HfTaSi (Pnma) was studied in DFT (PBEsol) (remark: doubtful: two programs disagree under PBEsol), where its imaginary refractive index (589 nm) equals 2.662 and its imaginary refractive index (193 nm) equals 2.020.